Simulation summary

A (11-21)-oriented surface of C40 NbSi2 in P6222, hexagonal was studied in r²SCAN, where its r2SCAN E_ads(H2O, molecular) equals -1.02 eV.